DFT results

DFT-PBEsol predicts that InGa5PSb5 (space group P3m1) has a lowest optical phonon at the zone centre (negative if imaginary) of 26.10 cm⁻¹, a mean lattice thermal conductivity at 300 K of 6.628 W/(m K), a lattice thermal conductivity across the c axis at 300 K of 7.958 W/(m K) and a mean lattice thermal conductivity at 300 K with a single isotope of each element of 6.702 W/(m K).